{"formula": "Co₃AuN", "sg": "Pm3̄m", "xc": "r²SCAN", "μ_0M [T]": 1.06, "P(E_F) [%]": -54}
{"formula": "Rb₃Tl₂InI₆", "sg": "C2/m", "xc": "r²SCAN+rVV10", "E_form [eV per atom]": -1.2}
{"formula": "YMn₂BC", "sg": "Cm", "xc": "r²SCAN", "occupied C 2p band center relative to the Fermi level [eV]": -3.14}
{"formula": "HfNb3Ru4", "sg": "Pmmm", "xc": "r²SCAN", "magnetic moment at the Hf site [Bohr magnetons]": -0.03}
{"formula": "Cd₃BeSe₄", "sg": "P4̄3m", "xc": "r²SCAN+rVV10", "vib. free energy (50 K) [meV atom⁻¹]": 30, "vib. free energy (100 K) [meV atom⁻¹]": 24, "vib. free energy (200 K) [meV atom⁻¹]": 1, "vib. free energy (298 K) [meV atom⁻¹]": -33, "vib. free energy (600 K) [meV atom⁻¹]": -180, "vib. free energy (1000 K) [meV atom⁻¹]": -434}
{"formula": "MnPaI₆", "sg": "C2/m", "xc": "r²SCAN+U+rVV10", "theoretical bandgap in the monolayer limit [eV]": 1.07, "theoretical monolayer minimum same-spin direct bandgap [eV]": 1.07, "theoretical monolayer bandgap with SOC [eV]": 0.90}
{"formula": "Cs₃Co(NO₂)₆", "sg": "Fm3̄", "xc": "r²SCAN", "electronic band gap at the r2SCAN level without SOC [eV]": 3.12}
{"formula": "La₇Pt₂In₂", "sg": "Imm2", "xc": "r²SCAN", "atomic volume [A^3/atom]": 32}